Calculated properties

* V4SiSe4S4 (space group F-43m): r2SCAN distance to the next valence band of its spin 0.00 eV
* Ba2LaYS4 (space group P2/m): r²SCAN+rVV10 unscreened plasma energy of free electrons 4.14 eV, least unscreened plasma energy over polarisations 4.07 eV, lowest plasmon 1.90 eV, width of clear window above plasmon 0.13 eV, sunlight absorbed by an opaque piece 52 %, daylight through a 10 nm film 88 %
* FePtInO5 (space group Cc): r²SCAN+U volume 12 Å³/atom
* ZnMn(SeO4)2 (space group I-4m2): r²SCAN+U shifted to the HSE06 gap refractive index at 589 nm (across c) 1.87, refractive index at 589 nm (along c) 1.98
* Au2HgGeS2Te2 (space group C2), on the lattice of Ag2HgGeS2Te2: r2SCAN lowest optical phonon at the zone centre (negative if imaginary) 24.64 cm⁻¹
* TiRhSn (space group Cm): r2SCAN hole Frohlich coupling 0.305, hole polaron binding 9.1 meV, hole polaron mass 1.4 m_e, mean longitudinal polar phonon 30 meV
* Y4CPS2 (space group P2/m): r2SCAN colour CIELAB (L*) 60, colour CIELAB (a*) -4, colour CIELAB (b*) 3, colour CIELAB (C*) 5
* BaSb2O4 (space group C2/m): r²SCAN+rVV10 elastic constant (C44) 14.5 GPa, elastic constant (C55) 4.7 GPa, elastic constant (C66) 1.9 GPa, elastic constant (C15) 3.0 GPa, elastic constant (C25) -0.3 GPa, elastic constant (C35) -0.3 GPa
* ZnGa2Al9 (space group P4/mmm): r2SCAN (remark: metallic, and in good metals electrons carry most of the heat) bulk over shear modulus 2.64, longitudinal sound speed 5.74 km/s, transverse sound speed 2.88 km/s, mean sound speed 3.23 km/s, Debye temperature 382 K, minimum lattice thermal conductivity 1.0 W/(m K)
* GaRhO4 (space group P21/c): r2SCAN electrons per atom (filled shells, O 2p) 4.8, band centre from the Fermi level (filled shells, O 2p) -3.28 eV
* Sr3GaN3(0001)/YOF(0001): r²SCAN+rVV10 work of separation 0.61 J/m², shortest distance across 2.50 Å, interface dipole -0.13 eV
* TiRuRh2 (space group P4/mmm): r2SCAN reflectance (450 nm) 68 %, reflectance (550 nm) 66 %, reflectance (633 nm) 64 %, reflectance (650 nm) 63 %
* hexagonal yttrium oxysulfide (space group P-3m1), substitutional Cr impurity at the Y site: r²SCAN with HSE06 band edges unpaired electrons (charge +2) 1, unpaired electrons (charge +1) 2, unpaired electrons (charge 0) 3, unpaired electrons (charge -1) 4, unpaired electrons (charge -2) 3
* MnP-type iridium monosilicide: the RPA on formation and cohesion (on r²SCAN's orbitals) cohesive energy by the RPA 6.50 eV per atom, formation energy by the RPA -0.643 eV per atom; vs expt.: formation enthalpy = -128 kJ/mol (298 K)
* MgFeF4 (100) surface (space group Cmmm), terminated by F over MgFeF2: r²SCAN+U surface energy 0.7 J/m2
* La3Nb2N6 (space group I4/mmm): r2SCAN bulk modulus 165 GPa
* Mn5(TeO3)4Cl2 (space group P21/c): r²SCAN+U+rVV10 layer ionisation energy 6.04 eV, layer electron affinity 3.20 eV, layer net moment 5 μB per formula unit, layer thickness between outermost nuclei 8.10 Å, layer spacing in the crystal 8.13 Å, shortest contact between layers 3.17 Å
* Zr2Si(101)/Te2SO7(010): r²SCAN+rVV10 shortest distance across 2.14 Å, interface dipole -2.70 eV
* Hf5Te4(100)/TaRuSb(110): r²SCAN+rVV10 shortest distance across 2.64 Å, interface dipole -0.913 eV
* Bi2MnGeS6 (space group R3): r2SCAN mean spins with what they induce (Mn) 4.86 μB
* LiIn2S4 (space group Fd-3m): LDA net magnetic moment 0.0 μB/atom
* ilmenite-type zinc metastannate, +1% uniaxial strain along [0001]: r2SCAN mean electron effective mass 0.22 m_e
* IrRu7 (space group Fm-3m): vdW-DF density of states within about 0.2 eV of the Fermi level 1.020 states/eV per atom
* Ag2PdSnF8 (space group P-1), holes: r²SCAN + SOC (remark: The undoped crystal's own electrons and holes change the coefficient by 10 μV/K or more up to 10¹⁸ per cm³ at 900 K, and the second set's often at heavier doping and lower temperature too. Those values hang on the gap, and on giving electrons and holes the same relaxation time. r2SCAN usually makes a gap too narrow. HSE06 gives these bands a gap of 2.94 eV; The holes are so heavy that they may hop rather than move in bands, which the calculation assumes) Seebeck coefficient at 600 K (doping 1e+18 per cm³) 810 μV/K, Seebeck coefficient at 600 K (doping 1e+19 per cm³) 612 μV/K, Seebeck coefficient at 600 K (doping 1e+20 per cm³) 413 μV/K, Seebeck coefficient at 600 K (doping 1e+21 per cm³) 210 μV/K
* LaScTeO6 (space group P-31c): HSE06 electronic permittivity 3.54, refractive index 1.88, birefringence 0.089, reflectance below the gap 0.094, electronic polarisability 13.9 Å³ per formula unit
* LaIr2Zn2B (space group P4/mmm): r2SCAN elastic constant (C11) 374 GPa, elastic constant (C12) 96.8 GPa, elastic constant (C13) 60.7 GPa, elastic constant (C33) 246 GPa, elastic constant (C44) 72.6 GPa, elastic constant (C66) 104 GPa
* AgSbO3/Ag0.5K0.5TaO3 heterojunction, pseudomorphic on AgSbO3(001): a dielectric-dependent hybrid + SOC hole barrier from the first layer into the second 0.373 eV, calculated first layer's gap 1.001 eV, calculated second layer's gap 3.486 eV
* Ba3Ir2O9 (space group R-3c): r2SCAN percent change of axes for 1 percent of volume (a) 0.26, percent change of axes for 1 percent of volume (c) 0.49
* Na2BeS2 (space group Ibam): HSE06 formation energy -1.2 eV/atom
* CaMgAu2Si (space group I-4m2): MACE-MPA-0 (machine-learned potential) lowest optical phonon at the zone centre (negative if imaginary) 50.78 cm⁻¹
* AlCrTiO6 (space group P42nm): r²SCAN+U states at the Fermi level 0.047 per eV per atom
* Sn2TeS6 (space group P-31m), electrons as charge carriers: HSE06 + SOC Seebeck coefficient at 600 K (doping 1e+18 per cm³) -676 μV/K, Seebeck coefficient at 600 K (doping 1e+19 per cm³) -478 μV/K, Seebeck coefficient at 600 K (doping 1e+20 per cm³) -285 μV/K, Seebeck coefficient at 600 K (doping 1e+21 per cm³) -114 μV/K